r²SCAN run on orthorhombic NbCe₃O₄S₃ (Pbam) finished: volume of the conventional unit cell = 789.8 Å³, number of formula units Z = 4